First-principles data

We ran r2SCAN on LaY2Cu (P4mm) and found that its unit cell volume is 114.9 Å³ and its number of atoms in the cell is 4.
We ran MACE-MPA-0 (machine-learned potential) on InAl2Sb3 (Cm) and found that its volume of the conventional unit cell is 763.5 Å³ and its number of formula units Z is 4.
When Y3PdLi2 (P4/mmm) is calculated with HSE06, the cell volume is 146.2 Å³, the number of atoms in the cell is 6 and the volume per atom is 24.36 Å³.
We ran r2SCAN on LiBa2EuCu4O8 (Amm2) and found that its unit-cell volume is 430.4 Å³ and its number of atoms in the cell is 32.
When CuAl3 (Pm-3m) is calculated with PBEsol, the unit cell volume (4 atoms) is 58.76 Å³.
We ran r2SCAN+rVV10 on LiAlSiTe4 (I-4) and found that its volume of the unit cell (14 atoms) is 439.9 Å³.
We ran LDA on Ti4RuCu3 (P4mm) and found that its volume of the unit cell (Z = 1) is 108.7 Å³.
When ZnGa2Se4 (zinc selenogallate) (P-42m) is calculated with r2SCAN+rVV10, the unit cell volume is 165.1 Å³ and the number of atoms in the cell is 7.
When YGaGe2 (P4/mmm) is calculated with HSE06, the conventional cell volume is 78.62 Å³, the number of formula units Z is 1 and the volume per atom is 19.65 Å³.
We ran r2SCAN+rVV10 on Ge4As2Te7 (R-3m) and found that its unit cell volume (hexagonal axes) is 1055 Å³, its number of formula units Z is 3 and its volume per atom is 27.06 Å³.
When AgGaO2 (silver gallate) (I-42d) is calculated with r2SCAN, the cell volume (Z = 4) is 216.3 Å³ and the volume per atom is 13.52 Å³.
We ran r2SCAN on TaNbW5Mo (R3m) and found that its cell volume V (hexagonal axes) is 392.6 Å³ and its number of atoms in the cell is 24.